Computed values

1. AlGaIn2N4 (space group Amm2): PET-OMat-S+D3(BJ) (machine-learned potential) unit cell volume 210.8 Å³, number of formula units Z 2
2. Al2Se2Te (space group Immm): WC volume of the conventional unit cell 236.4 Å³, number of formula units Z 2
3. PtTiRb4Br12 (space group P-3m1): CHGNet 0.3.0+D3(BJ) (machine-learned potential) unit-cell volume (Z = 1) 550.3 Å³
4. WCr (space group P4/nmm): r²SCAN unit cell volume (Z = 2) 55.08 Å³
5. copper aluminum oxide (CuAlO2) (space group R3m): DFT-LDA cell volume (hexagonal axes, Z = 3) 127.8 Å³
6. rock-salt SrTe (space group Fm-3m): SevenNet-0 (machine-learned potential) unit-cell volume (8 atoms) 304.5 Å³, volume per atom 38.07 Å³
7. Al2Zn2Sr (space group Fmmm): PET-OMAD-S (machine-learned potential) volume of the unit cell (Z = 4) 397.1 Å³
8. MgSc3Ru2 (space group P4/mmm): SCAN unit cell volume 112.9 Å³, number of formula units Z 1, volume per atom 18.82 Å³
9. K2GeBr6 (space group Fm-3m): HSE06+D3 volume of the conventional unit cell (Z = 4) 1059 Å³, volume per atom 29.41 Å³
10. Th2AsS (space group P63/mmc): r²SCAN unit cell volume (8 atoms) 205.0 Å³
11. rock-salt ZnO (space group Fm-3m): GGA-PBE unit-cell volume (8 atoms) 81.00 Å³
12. face-centered cubic cobalt: GGA-PBEsol cell volume V (4 atoms) 41.44 Å³
13. silica (SiO2) (space group P212121): PET-OMat-S (machine-learned potential) unit-cell volume 367.7 Å³, number of formula units Z 8, volume per atom 15.32 Å³
14. Ti2LaKO6 (space group Amm2): GGA-PBE unit cell volume 246.1 Å³, number of atoms in the cell 20
15. YOI (space group P4/nmm): vdW-DF-C09 unit cell volume 137.5 Å³, number of formula units Z 2
16. Al6PAs5 (space group P3m1): PET-OMat-S (machine-learned potential) volume of the unit cell (Z = 1) 277.0 Å³, volume per atom 23.08 Å³
17. IrLaSe3 (space group Pnma): r²SCAN cell volume 450.6 Å³, number of atoms in the cell 20
18. ScPt2In (space group Fm-3m): PET-MAD-S 1.6 (machine-learned potential) unit-cell volume (Z = 4) 280.7 Å³
19. zinc telluride (ZnTe) (space group P42/mnm): PBEsol+U cell volume V 232.8 Å³, number of formula units Z 4
20. ScGeTe3 (space group R-3): r²SCANh cell volume V (hexagonal axes, Z = 6) 974.1 Å³
21. CdBe3S4 (space group P-43m): r²SCAN unit-cell volume 135.8 Å³, number of atoms in the cell 8
22. Nb2AgKO6 (space group R3m): r²SCAN unit-cell volume (hexagonal axes) 383.4 Å³, number of formula units Z 3
23. VZr2HfN4 (space group P-6m2): r²SCAN+SOC volume of the conventional unit cell (Z = 1) 88.60 Å³
24. CrNi3Zn2 (space group P4/mmm): r²SCAN unit-cell volume (Z = 1) 67.75 Å³
25. WMnLaRbO6 (space group P21): r²SCAN+U unit-cell volume 266.8 Å³, number of atoms in the cell 20
26. Al2CoY (space group Cmcm): r²SCAN+SOC cell volume 282.5 Å³, number of formula units Z 4
27. Al4Se3S2 (space group C2/m): r²SCAN+rVV10 volume of the unit cell (Z = 2) 349.6 Å³
28. Co3Nb (space group P63mc): revPBE cell volume V (24 atoms) 302.9 Å³, volume per atom 12.62 Å³
29. manganese selenide (MnSe) (space group P-43n): r²SCAN unit cell volume 355.8 Å³, number of atoms in the cell 16
30. PdCo (space group Pm-3m): DFT-LDA unit-cell volume (Z = 1) 24.92 Å³
31. Zn3Mg2Ba (space group Cmcm): r²SCAN volume of the unit cell (Z = 4) 569.5 Å³
32. Sr2RaTeO6 (space group Imm2): r²SCAN unit cell volume (Z = 2) 320.0 Å³